Simulation summary

cobalt trifluoride (CoF<sub>3</sub>) [C2/c, no. 15] was studied in r2SCAN+U, where its distance to the next valence band of its spin equals 0.26 eV. ZnFe<sub>2</sub>Se<sub>4</sub>O<sub>12</sub> [Pc, no. 7] was studied in r2SCAN+U, where its distance to the next valence band of its spin equals 0.05 eV. Within r2SCAN meta-GGA, Au<sub>2</sub>Gd<sub>4</sub>O<sub>9</sub> [Pbcn, no. 60] is found to have a distance to the next valence band of its spin of 0.00 eV. Within r2SCAN+U, YBiFe<sub>6</sub>B<sub>8</sub>O<sub>24</sub> [P2, no. 3] is found to have a distance to the next valence band of its spin of 0.03 eV. VMg<sub>3</sub>Br<sub>8</sub> [R-3m, no. 166] was studied in r2SCAN+U+rVV10, where its distance to the next valence band of its spin equals 0.01 eV. Within r2SCAN+U, TiMnLi<sub>2</sub>O<sub>4</sub> [I-4m2, no. 119] is found to have a distance to the next valence band of its spin of 0.68 eV. Within r2SCAN meta-GGA, IrSr<sub>2</sub>Cs<sub>2</sub>O<sub>6</sub> [C2/m, no. 12] is found to have a distance to the next valence band of its spin of 0.01 eV. Within r2SCAN+U+rVV10, KCdCrCl6 [P-31c] is found to have a distance to the next valence band of its spin of 0.00 eV. Within r2SCAN+rVV10, CmH<sub>2</sub>Br [R-3m, no. 166] is found to have a distance to the next valence band of its spin of 0.98 eV. UGd<sub>2</sub>N<sub>4</sub> [Pbam, no. 55] was studied in r2SCAN meta-GGA, where its distance to the next valence band of its spin equals 0.19 eV. CuBiF<sub>5</sub> [C2/c, no. 15] was studied in r2SCAN meta-GGA, where its distance to the next valence band of its spin equals 0.00 eV. Within r2SCAN+U, La2MgMnO6 [R-3] is found to have a distance to the next valence band of its spin of 0.05 eV. NaFePO<sub>4</sub>F [C2/c, no. 15] was studied in r2SCAN+U, where its distance to the next valence band of its spin equals 0.25 eV. C<sub>4</sub>H<sub>12</sub>Cl<sub>2</sub>CoN<sub>20</sub> [P4nc, no. 104] was studied in r2SCAN+rVV10, where its distance to the next valence band of its spin equals 0.00 eV. Within r2SCAN meta-GGA, ZnCe<sub>6</sub>Si<sub>2</sub>S<sub>14</sub> [P3, no. 143] is found to have a distance to the next valence band of its spin of 0.00 eV and a distance to the valence top of the other spin of 1.31 eV. Within r2SCAN+U+rVV10, Fe<sub>2</sub>HgRbBr<sub>8</sub> [P-1, no. 2] is found to have a distance to the next valence band of its spin of 0.00 eV.